Computed values

With r²SCAN, we obtain for intermetallic La6Co13Pb [I4/mcm] a unit cell volume (80 atoms) of 1532 Å³ and a volume per atom of 19.15 Å³.
Calculations on SrLi2SiTe4 [I222] with HSE06 yield a unit cell volume of 479.9 Å³ and a number of formula units Z of 2.
Calculations on CuAs3O8 [C2/m] with r²SCAN yield a unit cell volume of 311.4 Å³ and a number of atoms in the cell of 24.
Calculations on FeOF [Cmmm] with r2SCAN+U yield a unit cell volume (12 atoms) of 132.4 Å³.
Calculations on intermetallic Co5Ru2 [C2/m] with PBEsol yield a unit cell volume (Z = 2) of 153.4 Å³.
With GFN1-xTB (tight binding), we obtain for Ga4SbAs3 [P-43m] a unit cell volume of 202.8 Å³ and a number of formula units Z of 1.
Calculations on KCaPuCl6 [P-31c] with r2SCAN+U yield a unit cell volume (18 atoms) of 586.8 Å³.
With HSE06+D3, we obtain for SiS2 [P63mc] a unit cell volume of 103.2 Å³ and a number of formula units Z of 2.